Ni$_2$IrO$_4$ (Immm, orthorhombic) was studied in r²SCAN+U, where its shear modulus of elasticity equals 70 GPa and its E equals 182 GPa.
Cu$_2$InGaS$_4$ (I$\bar{4}$, tetragonal) was studied in DFT (r2SCAN), where its largest electro-optic tensor element r$_{ij}$ equals 2.46 pm/V, its max. electro-optic FOM (n³r) equals 54.4 pm/V and its maximum electro-optic figure of merit n³r/ε (ε along the field) equals 5.19 pm/V.
Co$_{32}$NiB$_{31}$ (Pm, monoclinic) (nonmagnetic calculation) was studied in DFT (r2SCAN), where its theoretical energy band gap equals 0.00 eV.
Within DFT (r2SCAN), MgSc$_2$HfS$_6$ (R3, rhombohedral) is found to have a bulk modulus divided by modulus of rigidity of 2.22, a P-wave velocity V$_P$ of 5.93 km s⁻¹, a shear-wave speed c$_s$ of 3.14 km s⁻¹, a mean acoustic wave velocity of 3.51 km s⁻¹, a Debye temperature (Θ$_D$) of 379 K and a κ$_L$,min of 0.89 W m⁻¹ K⁻¹.
Cl diffusion via vacancies in La$_3$Si$_2$O$_8$Cl (C2/c, monoclinic) (ion charge: -1, path: the easiest) was studied in r²SCAN on a learned potential's paths, where its migration barrier equals 0.89 eV.
Within DFT (LDA), ordered In$_{0.5}$Al$_{0.5}$Sb (R3m, rhombohedral) (biaxially strained by +1.5% in the (0001) plane) (remark: doubtful: the gap is so narrow that the bands may be crossed or inverted) is found to have a theoretical energy band gap of 0.11 eV.
Within hybrid DFT (HSE06), W$_2$Al (P6$_3$/mmc, hexagonal) is found to have a formation energy of 0.33 eV per atom.
The (210) surface of NiAsSe (P213) (ending in half a plane of Ni over AsSe) was studied in DFT (r2SCAN), where its E$_{vac}$ − E$_F$ equals 5.00 eV.
A Sb dopant on a Ge site (Sb$_\text{Ge}$) in SrGeTeO$_6$ (P312, trigonal) was studied in r²SCAN with HSE06 band edges (remark: further charges may be stable), where its unpaired electron count at charge +1 equals 0.00 and its unpaired electron count at charge 0 equals 1.
LaCeO$_2$S (P3m1, trigonal) was studied in DFT (r2SCAN), where its ab-plane effective electron mass equals 3.1 m_0 and its electron m* (∥ c) equals 2.8 m_0.
Within r²SCAN shifted to the HSE06 gap, Cs$_2$S$_2$O$_7$ (C2/c, monoclinic) is found to have a photon energy hν at the 1 per micron onset of direct absorption of 8.25 eV, a theoretical blueshift of the absorption onset from the bandgap of 1.13 eV, a photon energy hν at the 10 per micron onset of direct absorption of 8.86 eV, a 589 nm absorption coefficient due to k-conserving transitions of 0.00 per μm and an ideal solar cell efficiency for a 0.5 μm thick absorber with direct absorption only of 0.0 %.
Within r²SCAN+rVV10, a Rb$_5$CoSe$_4$(110) slab (Cmc2$_1$, orthorhombic) is found to have a surface formation energy of 0.22 J/m^2.
Within DFT-PBEsol, Zn6TiO8 (Fm-3m) (+0.75% uniaxial strain along [111]) is found to have an ε$_s$ of 31.0.
Within r²SCAN+U, HoFeO$_3$ perovskite is found to have a shear modulus of elasticity of 93 GPa and an E of 240 GPa.
Within r²SCAN shifted to the HSE06 gap, GaSbO$_4$ (Cmmm, orthorhombic) is found to have an index of refraction along a at a wavelength of 589 nm of 1.98, a refractive index at 589 nm for light polarized along b of 1.93 and a n (E ∥ c, λ = 589 nm) of 2.01.
Within r²SCAN+rVV10, single-layer WSSe (S side down) contacted by NiSi$_2$(110) is found to have a W$_{ad}$ (unrelaxed) of 0.355 J/m^2, an interfacial separation d$_{int}$ of 3.28 Å, a WF of the contact of 5.03 eV and an E$_{vac}$(with sheet) − E$_{vac}$(without sheet) of -0.805 eV.
LiC$_2$O$_2$ (C2/m, monoclinic) was studied in DFT (r2SCAN), where its average volume of lithium atoms by Bader partitioning equals 3.2 Å3, its average volume of carbon atoms by Bader partitioning equals 7.0 Å3 and its average volume of oxygen atoms by Bader partitioning equals 18.8 Å3.
Ba$_3$(CO$_3$)Cl$_4$ (Pnma, orthorhombic) was studied in DFT (r2SCAN), where its ΔE$_{hull}$ equals 0.0 meV atom⁻¹, its cohesive energy E$_c$ equals 5.23 eV per atom and its mass density equals 4.07 g/cm3.
Within MVS, CoFe$_2$Zn (P4mm, tetragonal) is found to have a total magnetic moment per atom of 1.78 μ_B/atom.
Electrons in BeGeN2 (Pna21) was studied in r²SCAN + spin-orbit coupling, where its S (300 K, doping 1e+18 cm⁻³) equals -363 uV/K, its S (300 K, doping 1e+19 cm⁻³) equals -177 uV/K and its S (300 K, doping 1e+20 cm⁻³) equals -52 uV/K.
Within hybrid DFT (HSE06), Rb$_2$LuSi$_4$O$_{10}$F (P2$_1$/m, monoclinic) is found to have a theoretical energy band gap of 6.70 eV.
V2Mn4GeSi (P4/mmm) (P4/mmm order with 67% unlike pairs) was studied in MACE-MPA-0 (machine-learned potential), where its volume equals 11.9 Å3/atom.
Within DFT-PBEsol, a neutral Si-on-Ru antisite (Si$_\text{Ru}$) in LiTaRuSi (F$\bar{4}$3m, cubic) (32-atom cell, chemical potentials of the pure elements) (remark: doubtful) is found to have a formation energy of 5.01 eV.
CsAgRuCl$_6$ (P312, trigonal) was studied in MACE-MPA-0 (machine-learned potential), where its volume equals 34.6 Å3/atom.
Within DFT (r2SCAN), a EuFe$_4$P$_{12}$(100) slab (Im$\bar{3}$, cubic) (terminated by 4 P over 4 Fe) is found to have an E$_{vac}$ − E$_F$ of 4.90 eV.
Within hybrid DFT (HSE06), C$_6$H$_9$NO$_5$S (P2$_1$, monoclinic) is found to have a theoretical energy band gap of 4.90 eV.
Within DFT (r2SCAN), La$_2$Mg$_6$Ag (C2/m, monoclinic) is found to have a C$_{11}$ of 78.9 GPa, a C$_{12}$ of 17.3 GPa, a C$_{13}$ of 21.5 GPa, a C$_{22}$ of 78.9 GPa, a C$_{23}$ of 29.0 GPa and a C$_{33}$ of 72.4 GPa.
LaFeRhSi$_2$ (I$\bar{4}$m2, tetragonal) was studied in DFT (r2SCAN), where its average Bader charge of La equals 1.54 e, its average Bader charge of Fe equals -0.05 e, its average Bader charge of Rh equals -1.19 e and its average Bader charge of Si equals -0.15 e.
Within r²SCAN+U, MgMn4Ta4Nb4O24 (P1) is found to have a valence-band hole effective mass at an angle of 16° to the reciprocal axis a* of 4.6 m_0 and an effective mass of holes at 16° to the b-axis of 26 m_0.
Within DFT (r2SCAN), La$_3$Ni$_2$Pt$_2$Ge$_4$ (Immm, orthorhombic) is found to have an average interband dielectric loss factor ε″ over the 800–2500 nm band of 30.
Within r²SCAN + spin-orbit coupling, ordered In$_{0.125}$Ga$_{0.875}$Sb (F$\bar{4}$3m, cubic) (remark: The undoped crystal's own electrons and holes change the coefficient by 10 μV/K or more up to 10¹⁸ per cm³ at 300 K, up to 10¹⁹ at 600 K and up to 10¹⁹ at 900 K, and the second set's often at heavier doping and lower temperature too. Those values, of which some even have their sign reversed, hang on the gap, and on giving electrons and holes the same relaxation time. r2SCAN usually makes a gap too narrow. HSE06 gives these bands a gap of 0.42 eV) is found to have an intrinsic Seebeck coefficient at 300 K with DOS scattering of -68 uV/K, an intrinsic Seebeck coefficient at 600 K with DOS scattering of -30 uV/K and an intrinsic Seebeck coefficient at 900 K with DOS scattering of -26 uV/K.
Na$_4$FeI$_6$F (F$\bar{4}$3m, cubic) was studied in r²SCAN+U+rVV10, where its magnetic transition temperature (MFA) equals 22 K, its paramagnetic Curie temperature θ$_p$ equals -67 K and its spin wave (SW) bandwidth W$_{SW}$ equals 4.6 meV.